r2SCAN predicts that B4C in Cm has a hydrostatic pressure coefficient of the energy gap of -2.8 meV/GPa, a calculated band gap volume deformation potential of 0.69 eV, a calculated direct-gap volume deformation potential aV of -0.64 eV and an incompressibility K of 245 GPa. In the lab, B4C (rhombohedral, R-3m) shows a bulk modulus of 254 GPa (298 K).